{"compound": "BaIn2P2", "space_group": "R-3m", "method": "r²SCAN", "S at 298.15 K [J/(mol K)]": 181.05}
{"compound": "CrAl5", "space_group": "P6322", "method": "GGA-PBEsol", "S at 298.15 K [J/(mol K)]": 134.28}
{"compound": "TiSiC2", "space_group": "R3m", "method": "GGA-PBEsol", "S at 298.15 K [J/(mol K)]": 49.20}
{"compound": "BaN2", "space_group": "I4/mmm", "method": "GGA-PBEsol", "S at 298.15 K [J/(mol K)]": 82.35}
{"compound": "B8 BaO", "method": "PET-OMAD-S (machine-learned potential)", "S at 298.15 K [J/(mol K)]": 68.46, "observed": "BaO (Fm-3m): standard entropy = 72.05 J/(mol K) (298.15 K)"}
{"compound": "TaAl", "space_group": "P-6m2", "method": "PET-OMAD-S (machine-learned potential)", "S at 298.15 K [J/(mol K)]": 60.26}
{"compound": "MgAs2O6", "space_group": "P-31m", "method": "GGA-PBEsol", "S at 298.15 K [J/(mol K)]": 128.79, "average ε∞": 3.730, "long-wavelength refractive index n∞ averaged over polarisation directions": 1.931, "refractive index difference ne − no": -0.229}
{"compound": "wurtzite ZnSe", "space_group": "P6_3mc", "system": "under 3 GPa pressure", "method": "GGA-PBEsol", "S at 298.15 K [J/(mol K)]": 71.40, "observed": "ZnSe (F-43m) at ambient pressure: standard entropy = 16.8 cal/(mol K) (298 K)"}
{"compound": "La2AsS", "space_group": "P4/mmm", "method": "PET-OMAD-S (machine-learned potential)", "S at 298.15 K [J/(mol K)]": 156.72}
{"compound": "AuInS2", "space_group": "R-3m", "method": "r²SCAN", "S at 298.15 K [J/(mol K)]": 143.52}
{"compound": "SrAl2S4", "space_group": "I422", "method": "r²SCAN", "S at 298.15 K [J/(mol K)]": 189.35}
{"compound": "CaMgSi", "space_group": "P4/nmm", "method": "GGA-PBEsol", "S at 298.15 K [J/(mol K)]": 84.96}
{"compound": "RbLaO2", "space_group": "R-3m", "method": "GGA-PBEsol", "S at 298.15 K [J/(mol K)]": 126.04}
{"compound": "BiSeO", "space_group": "I4/mmm", "method": "PET-OMAD-S (machine-learned potential)", "S at 298.15 K [J/(mol K)]": 106.53}
{"compound": "B2PSb", "space_group": "R3m", "method": "PET-OMAD-S (machine-learned potential)", "S at 298.15 K [J/(mol K)]": 64.44}
{"compound": "GaSb", "space_group": "R-3m", "method": "GGA-PBEsol", "S at 298.15 K [J/(mol K)]": 78.42, "observed": "GaSb (F-43m): standard entropy = 18.18 cal/(mol K) (298.15 K)"}